Computed values

## BaSbSe3 [P21/c, No. 14]
r2SCAN+rVV10 results
average volume per atom: 30 Å^3/atom

## Ba6ThO8 [Fm-3m, No. 225]
hybrid DFT (HSE06) results
average volume per atom: 22 Å^3/atom

## Ba3(CN2)2 [Immm, No. 71]
DFT (r2SCAN) results
average volume per atom: 19 Å^3/atom

## Hf2CS2 [P-3m1]
rev-vdW-DF2 results
average volume per atom: 18 Å^3/atom